According to r2SCAN, Nb3C2 (R-3m) has a ΔEf of -0.64 eV atom⁻¹.
At the r2SCAN level, FeZrP (P-62m) shows a ΔEf of -1.02 eV atom⁻¹.